DFT results

| Compound | Space group | Method | Result |
|---|---|---|---|
| AgHgGaBr4 | I-4 | r²SCAN+rVV10 shifted to the HSE06 gap | refractive index at long wavelengths 2.18; electronic permittivity 4.77; refractive index at 589 nm 2.32; birefringence at long wavelengths 0.172; birefringence at 589 nm 0.285; onset of direct absorption at 1 per μm 2.91 eV |
| Rb2CaPaSe4 | P2/m | r²SCAN+rVV10 shifted to the HSE06 gap | refractive index at long wavelengths 2.12; electronic permittivity 4.48; refractive index at 589 nm 2.21; birefringence at long wavelengths 0.103; birefringence at 589 nm 0.135; onset of direct absorption at 1 per μm 2.46 eV |
| Mn4(C2O4)(PO4)2·2H2O | P2_1/c | r²SCAN+U+rVV10 shifted to the HSE06 gap | refractive index at long wavelengths 1.62; electronic permittivity 2.64; refractive index at 589 nm 1.64; birefringence at long wavelengths 0.100; birefringence at 589 nm 0.110; Abbe number 51 |
| RbTi3NbO9 | Pmn2_1 | r²SCAN shifted to the HSE06 gap | refractive index at long wavelengths 2.15; electronic permittivity 4.61; refractive index at 589 nm 2.22; birefringence at long wavelengths 0.135; birefringence at 589 nm 0.157; Abbe number 22 |
| Fr2SrNb2O7 | C2/m | r²SCAN shifted to the HSE06 gap | refractive index at long wavelengths 2.06; electronic permittivity 4.23; refractive index at 589 nm 2.11; birefringence at long wavelengths 0.075; birefringence at 589 nm 0.079; Abbe number 26 |
| LiMg2ReH6 | R-3m | r²SCAN shifted to the HSE06 gap | refractive index at long wavelengths 2.26; electronic permittivity 5.09; refractive index at 589 nm 2.38; birefringence at long wavelengths 0.178; birefringence at 589 nm 0.231; Abbe number 12 |
| Na2CaZn2S4 | C2/m | r²SCAN shifted to the HSE06 gap | refractive index at long wavelengths 2.09; electronic permittivity 4.35; refractive index at 589 nm 2.17; birefringence at long wavelengths 0.065; birefringence at 589 nm 0.075; Abbe number 19 |
| Cs2TcCl5F | I4mm | r²SCAN+rVV10 shifted to the HSE06 gap | refractive index at long wavelengths 1.80; electronic permittivity 3.24; refractive index at 589 nm 1.84; birefringence at long wavelengths 0.074; birefringence at 589 nm 0.091; Abbe number 23 |